Computed values

[HSE] tetragonal La-Sc-Zn compound LaSc5Zn4 (space group P4/mmm) (remark: doubtful: it includes the strain energy of another functional's geometry): formation energy = -0.30 eV/atom
[RPA@r²SCAN] Ga2BNP2 (space group Cm): formation energy = -0.39 eV/atom
[r²SCAN] monoclinic calcium ruthenium silicide (Ca2RuSi2) (space group C2/m): formation energy = -0.62 eV/atom
[HSE] tetragonal Ba-Mg-Au compound BaMgAu (space group P4/nmm): formation energy = -0.53 eV/atom